At the r2SCAN level, Sc3MnNi8 (space group R3m, no. 160) shows a conventional cell volume (hexagonal axes) of 469.8 Å³, a number of formula units Z of 3 and a volume per atom of 13.05 Å³.